{"compound": "MgGe3Br8", "space_group": "R-3m", "method": "r2SCAN+rVV10", "calculated least direct gap [eV]": 2.83}